compound	symmetry	method	result	lab value
B2 CdLa	-	r2SCAN	Curie temp. 111 K; magnetic ordering temperature in the mean-field approximation 152 K; Curie-Weiss temperature θCW 152 K; magnon bandwidth 401 meV	-
CrPtYO₆	P3̄1c	r2SCAN	Curie temp. 183 K; magnetic ordering temperature in the mean-field approximation 222 K; Curie-Weiss temperature θCW 222 K; magnon bandwidth 155 meV	-
Sn₅La₈Te	I4̄	r2SCAN	Curie temp. 44 K; magnetic ordering temperature in the mean-field approximation 51 K; Curie-Weiss temperature θCW 50 K; magnon bandwidth 200 meV	-
CrO(PO4)	P-1	r2SCAN+U+rVV10	Curie temp. 54 K; magnetic ordering temperature in the mean-field approximation 134 K; Curie-Weiss temperature θCW 134 K; magnon bandwidth 66 meV	-
IrScCa₂O₆	C2/m	r2SCAN	Curie temp. 214 K; magnetic ordering temperature in the mean-field approximation 280 K; Curie-Weiss temperature θCW 280 K; magnon bandwidth 105 meV	-
BaMnO4	P212121	r2SCAN+U	Curie temp. 30 K; magnetic ordering temperature in the mean-field approximation 38 K; Curie-Weiss temperature θCW 38 K; magnon bandwidth 30 meV; spin wave stiffness parameter Dsw 93 meV Å²; exchange constant A 0.41 pJ/m	-
NiCa₂O₄	I4/mmm	r2SCAN	Curie temp. 77 K; magnetic ordering temperature in the mean-field approximation 159 K; Curie-Weiss temperature θCW 159 K; magnon bandwidth 517 meV	-
MoMgRbF₆	Imma	r2SCAN+U	Curie temp. 0.52 K; magnetic ordering temperature in the mean-field approximation 1.3 K; Curie-Weiss temperature θCW 1.3 K; magnon bandwidth 0.43 meV; spin wave stiffness parameter Dsw 0.39 meV Å²; exchange constant A 0.00 pJ/m	-
NiKP₃O₉	R3	r2SCAN+U	Curie temp. 0.63 K; magnetic ordering temperature in the mean-field approximation 1.1 K; Curie-Weiss temperature θCW 1.1 K; magnon bandwidth 0.77 meV	-
double perovskite ReMgSr₂O₆	-	r2SCAN	Curie temp. 284 K; magnetic ordering temperature in the mean-field approximation 369 K; Curie-Weiss temperature θCW 369 K; magnon bandwidth 288 meV	Curie-Weiss temperature = -426 K (double perovskite)
VPaLiO₅	C2/c	r2SCAN	Curie temp. 23 K; magnetic ordering temperature in the mean-field approximation 30 K; Curie-Weiss temperature θCW 30 K; magnon bandwidth 23 meV; spin wave stiffness parameter Dsw 75 meV Å²; exchange constant A 0.25 pJ/m	-
cubic FeVSb	-	r2SCAN	Curie temp. 847 K; magnetic ordering temperature in the mean-field approximation 1950 K; Curie-Weiss temperature θCW -6080 K; magnon bandwidth 634 meV	-
Pd₃CoNa₄O₈	C2/m	r2SCAN+U	Curie temp. 6.7 K; magnetic ordering temperature in the mean-field approximation 11 K; Curie-Weiss temperature θCW 11 K; magnon bandwidth 11 meV; spin wave stiffness parameter Dsw 20 meV Å²; exchange constant A 0.04 pJ/m	-
AlSc₆Sb₂	P6̄2m	r2SCAN	Curie temp. 527 K; magnetic ordering temperature in the mean-field approximation 774 K; Curie-Weiss temperature θCW 754 K; magnon bandwidth 847 meV	-
Ru₄WV₅	P4/mmm	r2SCAN	Curie temp. 303 K; magnetic ordering temperature in the mean-field approximation 380 K; Curie-Weiss temperature θCW 379 K; magnon bandwidth 512 meV	-
Ca2SnVO6	P21/c	r2SCAN+U	Curie temp. 10 K; magnetic ordering temperature in the mean-field approximation 13 K; Curie-Weiss temperature θCW 13 K; magnon bandwidth 10 meV; spin wave stiffness parameter Dsw 32 meV Å²; exchange constant A 0.11 pJ/m	-
VNi₂Ge	P4/mmm	r2SCAN	Curie temp. 401 K; magnetic ordering temperature in the mean-field approximation 495 K; Curie-Weiss temperature θCW 495 K; magnon bandwidth 231 meV	-
MnRhSbO6	P-31c	r2SCAN	Curie temp. 366 K; magnetic ordering temperature in the mean-field approximation 424 K; Curie-Weiss temperature θCW 424 K; magnon bandwidth 106 meV	-
ScPdBa₂O₆	Fm3̄m	r2SCAN	Curie temp. 166 K; magnetic ordering temperature in the mean-field approximation 204 K; Curie-Weiss temperature θCW 204 K; magnon bandwidth 136 meV	-
VO₂	C2/m	r2SCAN+U	Curie temp. 100 K; magnetic ordering temperature in the mean-field approximation 146 K; Curie-Weiss temperature θCW 141 K; magnon bandwidth 140 meV; spin wave stiffness parameter Dsw 123 meV Å²; exchange constant A 1.4 pJ/m	VO2 (phase not stated): Curie-Weiss temperature = -629 K (metallic phase above 340 K, magnetic susceptibility)
OsBaF₆	R3̄	r2SCAN	Curie temp. 5.4 K; magnetic ordering temperature in the mean-field approximation 7.3 K; Curie-Weiss temperature θCW 7.3 K; magnon bandwidth 3.4 meV; spin wave stiffness parameter Dsw 8.1 meV Å²; exchange constant A 0.06 pJ/m	-
C14 Laves phase Co₂Nb	-	r2SCAN	Curie temp. 985 K; magnetic ordering temperature in the mean-field approximation 1340 K; Curie-Weiss temperature θCW 1340 K; magnon bandwidth 533 meV	-
CaV₂O₉P₂	Pnma	r2SCAN+U	Curie temp. 27 K; magnetic ordering temperature in the mean-field approximation 113 K; Curie-Weiss temperature θCW 111 K; magnon bandwidth 49 meV; spin wave stiffness parameter Dsw 17 meV Å²; exchange constant A 0.16 pJ/m	-
MnCo₂KCl₈	R3̄	r2SCAN	Curie temp. 249 K; magnetic ordering temperature in the mean-field approximation 424 K; Curie-Weiss temperature θCW -402 K; magnon bandwidth 69 meV	-